| formula | functional | remark | result |
|---|---|---|---|
| cubic ThN(111) on top of tetragonal TaO2(100) | r2SCAN+rVV10 | - | work of separation 2.56 J/m²; minimum distance across the interface d_min 2.20 angstrom; contact potential difference Φ(film) − Φ(substrate) -0.85 eV |
| rhombohedral Ti5Al2C3(0001) on top of orthorhombic MoO3(100) | r2SCAN+rVV10 | this method failed a lab check: work of separation | work of separation 4.90 J/m² |
| tetragonal ZrAl3(001) on top of hexagonal Zr5Ge3(10-10) | r2SCAN+rVV10 | - | work of separation 3.43 J/m²; minimum distance across the interface d_min 2.73 angstrom; contact potential difference Φ(film) − Φ(substrate) 0.56 eV |
| cubic RuAl(100) on top of hexagonal Na3As(10-10), lattice match 3 | r2SCAN+rVV10 | this method failed a lab check: work of separation | work of separation 2.06 J/m² |
| Ni(111)/TaN-ended Ta2N(−12−11) stack | r2SCAN+rVV10 | this method failed its lab check | work of separation 4.47 J/m²; work of adhesion (capped at twice the metal surface energy) 4.47 J/m²; equilibrium wetting angle θ_eq 36 ° |
| Fm-3m Na2O(111) on I41/amd BaCu2O2(112) | r2SCAN+rVV10 | - | work of separation 0.572 J/m²; minimum distance across the interface d_min 2.06 angstrom; interface dipole potential -1.77 eV |
| rhombohedral KDyS2(10-14) on top of hexagonal MoSe2(0001) | r2SCAN+rVV10 | - | work of separation 0.336 J/m²; minimum distance across the interface d_min 3.44 angstrom; interface dipole potential -0.233 eV |
| hexagonal TiB2(10-11) on top of hexagonal MoN(10-11) | r2SCAN+rVV10 | - | work of separation 3.44 J/m²; minimum distance across the interface d_min 1.53 angstrom; contact potential difference Φ(film) − Φ(substrate) 0.71 eV |
| Fm-3m Pt(110) on Pm-3m MgPd(110) | r2SCAN+rVV10 | - | work of separation 3.58 J/m²; minimum distance across the interface d_min 2.53 angstrom; contact potential difference Φ(film) − Φ(substrate) 1.31 eV |
| Ia-3 Dy2O3(110) on Fm-3m Cs2TeCl6(110) | r2SCAN+rVV10 | - | work of separation 0.322 J/m²; minimum distance across the interface d_min 2.76 angstrom; interface dipole potential -0.457 eV |
| Pt3Sn(111)/PbO(001) stack | r2SCAN+rVV10 | this method failed a lab check: a work of adhesion's change between two substrates | work of separation 0.79 J/m²; work of adhesion (capped at twice the metal surface energy) 0.79 J/m²; equilibrium wetting angle θ_eq 122 ° |
| rhombohedral LaAlO3(11-20) on top of orthorhombic ZrO2(110) | r2SCAN+rVV10 | - | work of separation 2.80 J/m²; minimum distance across the interface d_min 1.85 angstrom; interface dipole potential 1.33 eV |
| hexagonal Be(10-11) on top of tetragonal TaBO4(100) | r2SCAN+rVV10 | this method failed a lab check: work of separation | work of separation 1.44 J/m² |
| rhombohedral RhF3(10-14) on top of cubic MgTe2(110) | r2SCAN+rVV10 | - | work of separation 2.68 J/m²; minimum distance across the interface d_min 1.85 angstrom; interface dipole potential 2.17 eV |
| Fm-3m Ba2MgWO6(110) on Imma MgB7(010) | r2SCAN+rVV10 | - | work of separation 1.94 J/m²; minimum distance across the interface d_min 1.47 angstrom; interface dipole potential -0.587 eV |
| hexagonal ScTe(10-10) on top of hexagonal Tb(10-10) | r2SCAN+rVV10 | - | work of separation 1.32 J/m²; minimum distance across the interface d_min 3.03 angstrom; contact potential difference Φ(film) − Φ(substrate) 0.247 eV |
| rhombohedral KPrO2(0001) on top of cubic CdF2(111) | r2SCAN+rVV10 | - | work of separation 0.395 J/m²; minimum distance across the interface d_min 2.85 angstrom; interface dipole potential -2.26 eV |
| P-6m2 TaN(10-11) on Fm-3m Cu(111), fit 3 | r2SCAN+rVV10 | - | work of separation 3.79 J/m²; minimum distance across the interface d_min 2.54 angstrom; contact potential difference Φ(film) − Φ(substrate) -0.579 eV |
| orthorhombic LaYO3(100) on top of orthorhombic Ag2SeO4(011) | r2SCAN+rVV10 | - | work of separation 1.24 J/m²; minimum distance across the interface d_min 2.12 angstrom; interface dipole potential -0.12 eV |
| tetragonal TiAl3(112) on top of cubic TbZn(110) | r2SCAN+rVV10 | - | work of separation 2.55 J/m²; minimum distance across the interface d_min 2.55 angstrom; contact potential difference Φ(film) − Φ(substrate) 0.546 eV |
| P63mc AlN(11-20) on P-3m1 La2O3(01-11) | r2SCAN+rVV10 | - | work of separation 2.28 J/m²; minimum distance across the interface d_min 1.83 angstrom; interface dipole potential 2.06 eV |
| orthorhombic W2C(101) on top of cubic HfPdSn(110) | r2SCAN+rVV10 | this method failed a lab check: work of separation | work of separation 3.72 J/m² |
| tetragonal TiAlN2(001) [rock salt (100)] on top of tetragonal CdSnP2(100) | r2SCAN+rVV10 | this method failed a lab check: work of separation | work of separation 1.23 J/m² |
| monoclinic YTaO4(010) on top of orthorhombic BaCu2S2(100) | r2SCAN+rVV10 | - | work of separation 0.74 J/m²; minimum distance across the interface d_min 1.94 angstrom; interface dipole potential -0.52 eV |